When BaCrRuP2 (space group I-4m2) is calculated with r²SCAN, the energy above the hull (EAH) is 19 meV per atom, the energy of cohesion is 4.66 eV atom⁻¹, the DOS at the Fermi level is 0.37 per eV per atom, the bare electronic specific heat coefficient γ is 4.30 mJ/(mol K²) and the D_calc is 5.83 g/cc. When NbW2MoB4 (space group #38) is calculated with r²SCAN, the energy above the hull (EAH) is 6 meV per atom, the energy of cohesion is 7.14 eV atom⁻¹, the DOS at the Fermi level is 0.34 per eV per atom, the bare electronic specific heat coefficient γ is 6.32 mJ/(mol K²), the D_calc is 11.78 g/cc and the formation energy per atom including spin-orbit coupling is -0.527 eV atom⁻¹. We ran r²SCAN on ScPtCu (space group #63) and found that its energy above the hull (EAH) is 120 meV per atom, its energy of cohesion is 5.29 eV atom⁻¹, its DOS at the Fermi level is 0.41 per eV per atom, its bare electronic specific heat coefficient γ is 2.88 mJ/(mol K²), its D_calc is 10.29 g/cc and its formation energy per atom including spin-orbit coupling is -0.735 eV atom⁻¹. When Sb2F13 (space group #2) is calculated with r²SCAN+rVV10, the energy above the hull (EAH) is 50 meV per atom, the energy of cohesion is 3.06 eV atom⁻¹, the DOS at the Fermi level is 0.52 per eV per atom, the bare electronic specific heat coefficient γ is 18.4 mJ/(mol K²), the D_calc is 3.94 g/cc and the formation energy per atom including spin-orbit coupling is -1.913 eV atom⁻¹. When VCoRuIr (space group #47) is calculated with r²SCAN, the energy above the hull (EAH) is 67 meV per atom, the energy of cohesion is 5.95 eV atom⁻¹, the DOS at the Fermi level is 0.88 per eV per atom, the bare electronic specific heat coefficient γ is 8.32 mJ/(mol K²), the D_calc is 13.1 g/cc and the formation energy per atom including spin-orbit coupling is -0.249 eV atom⁻¹. We ran r²SCAN on NiPt5Ag2 (space group #139) and found that its energy above the hull (EAH) is 57 meV per atom, its energy of cohesion is 4.88 eV atom⁻¹, its DOS at the Fermi level is 0.81 per eV per atom, its bare electronic specific heat coefficient γ is 15.36 mJ/(mol K²), its D_calc is 17.01 g/cc and its formation energy per atom including spin-orbit coupling is -0.022 eV atom⁻¹. When AgTeBr4 (space group #66) is calculated with r²SCAN+rVV10, the energy above the hull (EAH) is 45 meV per atom, the energy of cohesion is 2.29 eV atom⁻¹, the DOS at the Fermi level is 0.15 per eV per atom, the bare electronic specific heat coefficient γ is 2.16 mJ/(mol K²), the D_calc is 5.03 g/cc and the formation energy per atom including spin-orbit coupling is -0.350 eV atom⁻¹. When La2Pd4CuGa3 (space group #115) is calculated with r²SCAN, the energy above the hull (EAH) is 23 meV per atom, the energy of cohesion is 4.44 eV atom⁻¹, the DOS at the Fermi level is 0.59 per eV per atom, the bare electronic specific heat coefficient γ is 14.0 mJ/(mol K²) and the D_calc is 8.39 g/cc. When NbVGaC (space group P-3m1) is calculated with r²SCAN, the energy above the hull (EAH) is 35 meV per atom, the energy of cohesion is 5.95 eV atom⁻¹, the DOS at the Fermi level is 0.57 per eV per atom, the bare electronic specific heat coefficient γ is 5.36 mJ/(mol K²) and the D_calc is 7.10 g/cc. We ran r²SCAN on Sc2NiZn16 (space group #160) and found that its energy above the hull (EAH) is 23 meV per atom, its energy of cohesion is 2.12 eV atom⁻¹, its DOS at the Fermi level is 0.37 per eV per atom, its bare electronic specific heat coefficient γ is 16.5 mJ/(mol K²) and its D_calc is 7.12 g/cc. Experimentally, Mn3Sn (P63/mmc) has a Sommerfeld coefficient of 32.48 mJ/(mol K²) (single crystal, fit over 2-15 K, low-temperature specific heat). We ran r²SCAN on Mn3Sn (space group #223) and found that its energy above the hull (EAH) is 51 meV per atom, its energy of cohesion is 3.24 eV atom⁻¹, its DOS at the Fermi level is 0.63 per eV per atom, its bare electronic specific heat coefficient γ is 5.96 mJ/(mol K²), its D_calc is 7.02 g/cc and its formation energy per atom including spin-orbit coupling is -0.004 eV atom⁻¹. When Ta5NbMn4 (space group #123) is calculated with r²SCAN, the energy above the hull (EAH) is 35 meV per atom, the energy of cohesion is 5.98 eV atom⁻¹, the DOS at the Fermi level is 0.39 per eV per atom, the bare electronic specific heat coefficient γ is 9.2 mJ/(mol K²), the D_calc is 13.53 g/cc and the formation energy per atom including spin-orbit coupling is -0.084 eV atom⁻¹.